DFT results

zinc blende ZnO by r2SCAN, with faces that a learned potential relaxed and DFT didn't => nanoparticle formation energy ΔEf at a size of 5 nm, using slab models relaxed only with a machine-learned interatomic potential -1.499 eV per atom